BaZrTe3 (Pnma) / r²SCAN+rVV10 / bulk modulus 38 GPa
PdAu3In3Sn3 (P3m1), neutral Sn-on-Au antisite (next to 1 Au, 1 In and 6 Sn), 30-atom cell / HSE06 (remark: doubtful) / density of states within about 0.4 eV of the Fermi level 0.330 states/eV per atom
Y2AgHg (Fm-3m) / r²SCAN / plasma frequency 4.38 eV / rms Fermi velocity 4.87 ×10⁵ m/s / resistivity times mean free path 13.7 ×10⁻¹⁶ Ω m²
TiGeSi (Cmcm), (110) surface, ending in Ti over Si / r²SCAN / surface energy 1.71 J/m2